crystal & space group & functional & result \\
\hline
Tl$_{3}$TaO$_{4}$ & I$\bar{4}$3m, no. 217 & r2SCAN+rVV10 & conventional cell volume (Z = 2) 315.0 Å³ \\
CdHfZn & I4mm & DFT-PBEsol & unit cell volume (6 atoms) 108.8 Å³ \\
YTaN$_{2}$O & Pnma, no. 62 & DFT (r2SCAN) & cell volume 245.0 Å³; number of formula units Z 4; volume per atom 12.25 Å³ \\
Sr$_{8}$PtBi$_{5}$ & I$\bar{4}$, no. 82 & r2SCAN+rVV10 & cell volume 992.9 Å³; number of atoms in the cell 28 \\
Pb$_{3}$Ga$_{4}$Al$_{6}$GeO$_{20}$ & C2/m, no. 12 & DFT (r2SCAN) & unit cell volume 837.8 Å³; number of formula units Z 2; volume per atom 12.32 Å³ \\
Ca$_{5}$Au$_{2}$ & C2/c, no. 15 & r2SCAN+D3(BJ)-ATM & cell volume 870.3 Å³; number of atoms in the cell 28 \\
Zr$_{2}$NbN$_{3}$ & Cmcm, no. 63 & PET-OMat-S (machine-learned potential) & conventional cell volume (24 atoms) 282.5 Å³; volume per atom 11.77 Å³ \\
epsilon-Bi2O3 & Pccn & DFT-PBEsol & conventional cell volume (20 atoms) 352.1 Å³; volume per atom 17.60 Å³ \\
Pb$_{4}$S$_{2}$SeTe & R$\bar{3}$m, no. 166 & MACE-MPA-0 (machine-learned potential) & unit-cell volume (hexagonal axes) 719.0 Å³; number of formula units Z 3 \\
Zn$_{6}$S$_{3}$Se$_{2}$Te & P3m1, no. 156 & Stillinger-Weber (force field) & volume of the conventional unit cell 270.1 Å³; number of formula units Z 1; volume per atom 22.51 Å³ \\
Ta$_{3}$Mo & Fm$\bar{3}$m, no. 225 & PET-OMAD-S (machine-learned potential) & cell volume V 271.0 Å³; number of atoms in the cell 16 \\
Hf$_{2}$Zr$_{3}$O$_{10}$ & I4/mmm, no. 139 & MACE-MPA-0 (machine-learned potential) & cell volume 336.5 Å³; number of formula units Z 2 \\
TaNbNi$_{2}$Si$_{2}$ & Pmn2$_{1}$, no. 31 & HISS & volume of the conventional unit cell 157.2 Å³; number of formula units Z 2 \\
Ta4TiPt3 & Cmmm & DFT-PBEsol & unit cell volume 259.0 Å³; number of formula units Z 2 \\
BaNdInO4 & P21/c & r2SCAN+rVV10 & cell volume 442.1 Å³; number of formula units Z 4 \\
2H delafossite YCuO$_{2}$ & - & DFT-PBE & cell volume V 125.1 Å³; number of formula units Z 2; volume per atom 15.64 Å³ \\
MnFe$_{6}$Ge$_{6}$ & P6/mmm, no. 191 & DFT-PBEsol & cell volume 167.5 Å³; number of formula units Z 1; volume per atom 12.89 Å³ \\
Ca$_{3}$AsCl$_{3}$ & Pm$\bar{3}$m, no. 221 & DFT (r2SCAN) & volume of the conventional unit cell 189.6 Å³; number of formula units Z 1 \\
NaCaAsO$_{4}$ & I$\bar{4}$, no. 82 & SevenNet-0 (machine-learned potential) & unit cell volume (14 atoms) 257.1 Å³ \\
Mg$_{2}$PdO$_{4}$ & Cmmm, no. 65 & DFT (r2SCAN) & unit cell volume 151.0 Å³; number of formula units Z 2 \\
ellisite (Tl3AsS3) & R3m & DFT (r2SCAN) & volume of the conventional unit cell (hexagonal axes, 21 atoms) 580.2 Å³ \\
Al$_{6}$Se$_{7}$ & P2$_{1}$/m, no. 11 & DFT-PBEsol & unit cell volume 536.1 Å³; number of formula units Z 2 \\
Ca$_{2}$CuO$_{3}$ & Immm, no. 71 & vdW-DF2 & unit cell volume (Z = 2) 160.2 Å³ \\
Ba$_{2}$TiOF$_{6}$ & Cc, no. 9 & hybrid DFT (HSE06) & unit-cell volume (40 atoms) 624.4 Å³ \\
In$_{2}$GaAl$_{3}$P$_{3}$As$_{3}$ & Cm, no. 8 & SevenNet-l3i5 (machine-learned potential) & volume of the conventional unit cell (24 atoms) 576.7 Å³ \\
Sr$_{2}$CaSe$_{3}$ & P$\bar{3}$m1, no. 164 & r2SCAN+rVV10 & unit cell volume 172.9 Å³; number of atoms in the cell 6 \\
B$_{3}$AlP$_{3}$Sb & Cm, no. 8 & DFT-PBEsol & conventional cell volume 241.5 Å³; number of formula units Z 2 \\
H$_{2}$HgNCl & Pmma, no. 51 & rVV10 & unit cell volume 154.2 Å³; number of atoms in the cell 10 \\
Y6AlN7 & I4/mmm & DFT-PBEsol & volume of the unit cell (Z = 2) 382.8 Å³ \\
orthorhombic PtSi & Pnma, no. 62 & rVV10 & cell volume V 127.4 Å³; number of atoms in the cell 8 \\
Sb2Se3 & Pnma & PBE+D3(BJ) & cell volume (Z = 4) 526.9 Å³ \\
BaSrPt2 & P-6m2 & DFT (r2SCAN) & unit-cell volume 116.2 Å³; number of atoms in the cell 4 \\